Calculated properties

## Cu2MgO4Zr (space group C2/m, no. 12)
DFT-r2SCAN results
net magnetic moment: 0.00 μB/formula unit

## MnRh2Al (space group Fm-3m)
OFR2 results
remark: other calculations of this phase find no net moment
total spin moment: 4.09 μB/formula unit

## Ti4B4CO (space group R3m)
DFT-r2SCAN results
net moment: 0.00 μB/formula unit

## F12MnSnTl4 (space group R-3m, no. 166)
optB88-vdW results
remark: another spin order may be lower
magnetic moment per formula unit: 3.00 μB

## post-aragonite barium carbonate
DFT-PBE results
net moment: 0.00 μB/formula unit

## iron sesquioxide (space group R-3c, no. 167)
BEEF-vdW results
remark: other calculations of this phase find no net moment
total spin moment: 2.0 μB/formula unit

## CFK2O3Rb (space group C2, no. 5)
DFT-r2SCAN results
magnetic moment: 0.00 μB per formula unit

## CdGe4SSi4 (space group R3m, no. 160)
DFT-r2SCAN results
magnetic moment: 0.00 μB per formula unit